Calculated properties

Q: What does r2SCAN+U+rVV10 give for Li2TlMnCl6 (P-1)?
A: The main component V$_{zz}$ of the EFG tensor at Li is 0.069 ×10²¹ V/m², the electric field gradient asymmetry η at the lithium nucleus is 0.25, the absolute value of the nuclear quadrupole coupling constant of lithium is 0.067 MHz, the highest zero-field quadrupole resonance frequency of the Li nuclei is 0.034 MHz, the main component V$_{zz}$ of the EFG tensor at Tl is -11.1 ×10²¹ V/m² and the electric field gradient asymmetry η at the thallium nucleus is 0.27.